Computed values

Compound & Space group & Theory & Remark & Result \\
\hline
W$_5$Mo$_3$Se$_8$S$_{16}$ & C2 & HSE06+D3 & - & conventional cell volume 1386 Å³; number of formula units Z 2 \\
Pb$_2$OF$_2$ & Cmme & r2SCAN meta-GGA & - & unit cell volume 394.2 Å³; number of atoms in the cell 20; volume per atom 19.71 Å³ \\
ordered W$_{0.5}$Mo$_{0.5}$IrCo$_2$ & Amm2 & mBEEF & - & volume of the unit cell 197.7 Å³; number of atoms in the cell 16 \\
ordered Pd$_2$Si$_{0.75}$Ge$_{0.25}$ & I4mm & r2SCAN+SOC & - & volume of the conventional unit cell 355.6 Å³; number of atoms in the cell 24; volume per atom 14.82 Å³ \\
Hf5AlC2 & P-6m2 & r2SCAN meta-GGA & doubtful & unit cell volume 137.0 Å³; number of atoms in the cell 8 \\
Th3Si2 & P4/mbm & r2SCAN meta-GGA & - & unit cell volume (10 atoms) 257.2 Å³ \\
CrFe$_3$Ni$_6$ & P2$_1$/m & r2SCAN meta-GGA & - & cell volume (20 atoms) 223.4 Å³ \\
MgCu$_5$ & Cmmm & GGA-PBEsol & - & cell volume V (Z = 2) 147.3 Å³ \\
Y$_3$SbSe$_6$ & P2$_1$/m & r2SCAN+D4 & - & cell volume V (Z = 2) 583.6 Å³ \\
NbPt$_6$Ni$_2$ & C2/m & MACE-MPA-0 (machine-learned potential) & - & unit cell volume (18 atoms) 268.1 Å³; volume per atom 14.89 Å³ \\
Ta2W6NbMo & Amm2 & GGA-PBEsol & - & unit cell volume 322.3 Å³; number of atoms in the cell 20 \\
Sr2OsH6 & Fm-3m & GGA-PBE & - & unit-cell volume 448.1 Å³; number of formula units Z 4 \\
La$_3$NiAs$_5$ & P6$_3$/mcm & r2SCAN meta-GGA & - & unit cell volume 411.7 Å³; number of formula units Z 2 \\
RuIrNi2Si8 & P4/mmm & DFT-LDA & - & conventional cell volume 165.4 Å³; number of formula units Z 1 \\
CsPb$_2$Br$_5$ & P2$_1$/c & r2SCAN+rVV10 & - & conventional cell volume (Z = 4) 1060 Å³ \\
Ru$_6$ZnGaSn$_4$ & P6/mmm & GGA-PBEsol & - & conventional cell volume (12 atoms) 222.5 Å³ \\
Hf2SSeTe2 & Imm2 & N12 & - & unit-cell volume 326.3 Å³; number of formula units Z 2 \\
spinel Cu$_2$GeO$_4$ & I4$_1$/amd & r2SCAN+rVV10 & - & unit cell volume 296.0 Å³; number of formula units Z 4 \\
In$_2$F$_3$ & C2/m & PET-MAD-S 1.6 (machine-learned potential) & - & unit-cell volume (20 atoms) 359.4 Å³ \\
In$_5$P$_3$Te$_3$ & Pmm2 & r2SCAN+rVV10 & - & unit cell volume (11 atoms) 328.5 Å³ \\
W$_2$MoReS$_8$ & Pmm2 & PBE+D3(BJ) & - & conventional cell volume 207.0 Å³; number of formula units Z 1; volume per atom 17.25 Å³ \\
HgIn$_3$ & Pm-3m & r2SCAN meta-GGA & - & conventional cell volume (Z = 1) 102.4 Å³ \\
Ti$_3$Mn$_2$Sn$_3$ & Cmcm & r2SCAN meta-GGA & - & volume of the unit cell (32 atoms) 585.3 Å³ \\
AgSn$_2$GeAs$_4$ & I-42m & r2SCAN+rVV10 & - & unit cell volume 430.6 Å³; number of formula units Z 2; volume per atom 26.91 Å³ \\
strontium metasilicate (SrSiO$_3$) & Pna2$_1$ & rigid-ion Morse (force field) & - & volume of the unit cell (Z = 4) 359.2 Å³ \\
CsLuZn$_3$Te$_5$ & R3m & r2SCAN meta-GGA & - & unit cell volume (hexagonal axes) 974.4 Å³; number of atoms in the cell 30 \\
WNi3 & Pm-3n & r2SCAN meta-GGA & - & conventional cell volume 94.32 Å³; number of atoms in the cell 8 \\
La2GaAlO6 & C2/m & MACE-MPA-0 (machine-learned potential) & - & conventional cell volume 233.0 Å³; number of formula units Z 2; volume per atom 11.65 Å³ \\
Li$_3$Mn$_2$Fe$_3$O$_8$ & R-3m & r2SCAN+U & - & volume of the conventional unit cell (hexagonal axes, 48 atoms) 458.4 Å³ \\
CaPdNiP2 & I-4m2 & r2SCAN meta-GGA & - & cell volume V (Z = 2) 154.3 Å³ \\
In$_4$SnO$_8$ & C2/m & MACE-MPA-0 (machine-learned potential) & - & volume of the conventional unit cell (26 atoms) 390.8 Å³ \\
KLiZnTe$_2$ & P3m1 & r2SCAN meta-GGA & - & unit cell volume (5 atoms) 147.2 Å³; volume per atom 29.45 Å³ \\